r2SCAN+rVV10 predicts that C16H10BrN4O3Re (P-1, No. 2) has a field gradient Vzz (Re) of -29.6 ×10²¹ V/m², a field gradient's asymmetry (Re) of 0.53, a quadrupole coupling size (Re) of 1387 MHz, a highest NQR line (Re) of 396 MHz, a field gradient Vzz (Br) of 29.4 ×10²¹ V/m² and a field gradient's asymmetry (Br) of 0.15.